Computed values

We ran DFT (r2SCAN) on CdCu2S2SiTe2 (C2, No. 5) (at a temperature of 300 K) and found that its intragrain lattice thermal conductivity along a for a grain size of 100 nm is 1.6 W m-1 K-1, its lattice thermal conductivity κ_L of an individual 100 nm crystallite along the b axis is 1.8 W m-1 K-1 and its c-axis κ_ph within one 100 nm crystallite is 1.8 W m-1 K-1.
We ran r2SCAN+rVV10 on Mg2Se4Si (I-42m, No. 121) (at a temperature of 300 K) and found that its intragrain lattice thermal conductivity along a for a grain size of 100 nm is 2.5 W m-1 K-1, its lattice thermal conductivity κ_L of an individual 100 nm crystallite along the b axis is 2.5 W m-1 K-1 and its c-axis κ_ph within one 100 nm crystallite is 3.4 W m-1 K-1.